DFT results

Stillinger-Weber (force field) predicts that zincblende ZnSe has a volume of the unit cell of 182.2 Å³, a number of formula units Z of 4 and a volume per atom of 22.77 Å³.